First-principles data

crystal; symmetry; case; theory; remark; result
ZnCu2LaCaSrSi3; P63mc; -; r2SCAN; -; total magnetic moment per atom 0.00 μB per atom
(110)-oriented Ag2GeO3 surface; Cmc21; terminated by Ag over O; r2SCAN; -; outward displacement of the outermost Ag atoms relative to the slab centre -0.53 Å
C23H34O3; P1; -; r2SCAN+rVV10; -; "average Bader charge of C 0.11 e; average Bader charge of H 0.03 e; average Bader charge of O -1.19 e"
P2Se; Cm; -; r2SCAN+SOC; -; "hole-band spin splitting 3 meV; valence-band spin-splitting coefficient α 0.08 eV Å; CB spin splitting 25 meV"
VPbAsO6; P312; -; PET-OMat-S (machine-learned potential); -; lowest optical phonon frequency at Γ (imaginary shown as negative) 18.89 cm-1
RbBa23Co7O40N; Pm; -; r2SCAN+U; -; ΔH_f -2.32 eV per atom
Tl2CaUSe4; P2/m; -; r2SCAN+rVV10; -; "EFG tensor eigenvalue V_zz for Ca 0.72 ×10²¹ V/m²; electric field gradient asymmetry η at the calcium nucleus 0.39; magnitude of C_Q(Ca) 0.714 MHz; Ca NQR frequency ν_NQR (highest line) 0.151 MHz"
CdGdCsS3; Cmcm; -; r2SCAN+rVV10; -; "shortest Cd–S bond length 2.48 Å; shortest Gd–S bond length 2.80 Å; shortest Cs–S bond length 3.50 Å"
AlGaLiSc; Pmmm; -; PBEsol; -; lowest optical phonon frequency at Γ (imaginary shown as negative) 139.4 cm-1
perovskite ScSmO3; -; -; r2SCAN; -; "effective electron mass in the b direction 1.4 m_e; electron m* (∥ a) 2.8 m_e; electron mass parallel to the c-axis 4.1 m_e"
Rh2Ni2Mg3In; Fmmm; -3% biaxial strain in the (100) plane; PBEsol; -; atomic volume 14.2 Å³/atom
KSb2; C2/m; valence-band holes; r2SCAN+SOC; The undoped crystal's own electrons and holes change the coefficient by 10 μV/K or more up to 10¹⁹ per cm³ at 600 K and up to 10²⁰ at 900 K, and the second set's often at heavier doping and lower temperature too. Those values, of which some even have their sign reversed, hang on the gap, and on giving electrons and holes the same relaxation time. r2SCAN usually makes a gap too narrow. HSE06 gives these bands a gap of 0.64 eV; "Seebeck coefficient (1e+18 cm⁻³ doping, 300 K) 606 μV K⁻¹; Seebeck coefficient (1e+19 cm⁻³ doping, 300 K) 408 μV K⁻¹; Seebeck coefficient (1e+20 cm⁻³ doping, 300 K) 214 μV K⁻¹; Seebeck coefficient (1e+21 cm⁻³ doping, 300 K) 45 μV K⁻¹"